Calculated properties

SrSb2S4 in Cmcm was studied in r2SCAN+rVV10, where its Sb NQCC (absolute value) equals 54.8 MHz and its highest NQR transition frequency for Sb equals 16.3 MHz.
La2O2Se in P63/mmc was studied in r2SCAN, where its O NQCC (absolute value) equals 0.765 MHz, its highest NQR transition frequency for O equals 0.230 MHz, its electric field gradient (EFG) Vzz at selenium nuclei equals 5.00 ×10²¹ V/m² and its selenium electric field gradient (EFG) asymmetry parameter equals 0.00.
BiMg30VO32 in P4/mmm was studied in r2SCAN+U, where its V NQCC (absolute value) equals 1.94 MHz and its highest NQR transition frequency for V equals 0.416 MHz.
Within r2SCAN, Ca2Pd6Bi in C2/m, #12 is found to have a Bi NQCC (absolute value) of 277 MHz and a highest NQR transition frequency for Bi of 45.5 MHz.
Within r2SCAN, HfNbCAs in P6_3mc, #186 is found to have an As NQCC (absolute value) of 29.8 MHz and a highest NQR transition frequency for As of 14.9 MHz.
Within r2SCAN, ThNiSi in I4_1md, #109 is found to have a Ni NQCC (absolute value) of 30.3 MHz, a highest NQR transition frequency for Ni of 15.2 MHz, an electric field gradient (EFG) Vzz at silicon nuclei of 0.90 ×10²¹ V/m² and a silicon electric field gradient (EFG) asymmetry parameter of 0.61.
Within r2SCAN, AcScZn2Al2 in P-3m1 is found to have an Al NQCC (absolute value) of 5.91 MHz and a highest NQR transition frequency for Al of 1.77 MHz.
Ti4SnC2As in P-6m2, #187 was studied in r2SCAN, where its As NQCC (absolute value) equals 70.2 MHz and its highest NQR transition frequency for As equals 35.1 MHz.
Within r2SCAN+U+rVV10, Ga2VBr8 in C2/m, #12 is found to have a V NQCC (absolute value) of 0.940 MHz and a highest NQR transition frequency for V of 0.201 MHz.
Within r2SCAN+rVV10, α-sodium hydroxide is found to have an O NQCC (absolute value) of 8.99 MHz, a highest NQR transition frequency for O of 2.70 MHz, an electric field gradient (EFG) Vzz at hydrogen nuclei of 4.63 ×10²¹ V/m², a hydrogen electric field gradient (EFG) asymmetry parameter of 0.01, a H NQCC (absolute value) of 0.320 MHz and a highest NQR transition frequency for H of 0.241 MHz.
Nb2Pd9Zn in P4/mmm was studied in r2SCAN, where its Zn NQCC (absolute value) equals 1.73 MHz and its highest NQR transition frequency for Zn equals 0.518 MHz.
Within r2SCAN, HfTiN in Cmmm, #65 is found to have a Ti NQCC (absolute value) of 30.2 MHz and a highest NQR transition frequency for Ti of 6.25 MHz.